WSi2N4 in P63/mmc by DFT-PBE => unit cell volume (14 atoms) 160.3 Å³
Ba2SiS4 in Pnma by DFT-r2SCAN => unit cell volume 743.1 Å³, number of atoms in the cell 28
Ruddlesden-Popper Sr<sub>3</sub>Fe<sub>2</sub>O<sub>6</sub> in I4/mmm by r²SCAN+U+rVV10 => unit-cell volume (22 atoms) 301.0 Å³
CaZnBiF in P4/nmm by DFT-PBEsol => unit cell volume 163.1 Å³, number of atoms in the cell 8, volume per atom 20.38 Å³
YbZn<sub>2</sub>Sb<sub>2</sub> in P-3m1 by r²SCAN+rVV10 => unit-cell volume (Z = 1) 122.8 Å³
BaPdAgSb<sub>2</sub> in P4/nmm by DFT-PBEsol => cell volume (Z = 2) 247.1 Å³
Y2Sc3BN6 in P3m1 by SevenNet-l3i5 (machine-learned potential) => unit cell volume (12 atoms) 139.3 Å³, volume per atom 11.61 Å³
Sc<sub>8</sub>C<sub>2</sub>N<sub>3</sub> in C2/m by DFT-PBEsol => cell volume V 382.3 Å³, number of atoms in the cell 26
HfSi<sub>5</sub>N<sub>8</sub> in R-3m by GFN1-xTB (tight binding) => unit cell volume (hexagonal axes) 395.4 Å³, number of formula units Z 3
Ca<sub>5</sub>TlGe<sub>2</sub> in I4/mcm by DFT-r2SCAN => unit cell volume (32 atoms) 931.8 Å³
CdGe<sub>3</sub>O<sub>7</sub> in P-1 by DFT-r2SCAN => cell volume V 252.1 Å³, number of formula units Z 2, volume per atom 11.46 Å³
osmium digermanide in C2/m by DFT-r2SCAN => volume of the conventional unit cell (Z = 4) 188.4 Å³
Gd2Co6Ni9Rh2 in R-3m by DFT-PBE => unit cell volume (hexagonal axes) 748.4 Å³, number of formula units Z 3, volume per atom 13.13 Å³
WC-type vanadium mononitride by DFT-PBE => unit-cell volume (Z = 1) 17.24 Å³, volume per atom 8.622 Å³
lead diselenide in Fm-3m by DFT-r2SCAN => unit cell volume (Z = 4) 354.1 Å³
ZnSnS<sub>2</sub> in P6<sub>3</sub>mc by r²SCANh => unit cell volume (8 atoms) 185.8 Å³, volume per atom 23.22 Å³